Compound & Method & Remark & Result \\
\hline
amorphous Dy2Si2O7 on GaN & r2SCAN with hybrid band edges & a learned potential made the glass; this method failed a lab check: barrier for electrons; 4f levels left out & electron barrier 2.945 eV \\
VNi$_{2}$/O-terminated diamond(110) Schottky contact & r2SCAN with HSE06 band edges & this method failed its lab check & electron barrier 3.02 eV; hole barrier 2.28 eV \\